DFT results

Ti2WGa (#123)
functional: DFT-r2SCAN
wavelength (dip in reflectance): 560 nm
reflectance (dip in reflectance): 51 %